Simulation summary

With HSE06 hybrid DFT, we obtain for a (001) slab of Ba$_2$Pd(PO$_4$)$_2$ (C2/m) (top layer O, then O and Ba, from the bulk band edges) a surface ionization energy of 6.38 eV.
With TASK, we obtain for L12 CrPt$_3$ a density of states within about 0.4 eV of the Fermi level of 1.089 states/eV per atom, a spin polarisation near the Fermi level of 47.39 % and a largest spin moment on one atom of 3.532 μB. Measurements on it find an ordered moment of 2.22 μB (for Cr, 300 K, ordered alloy).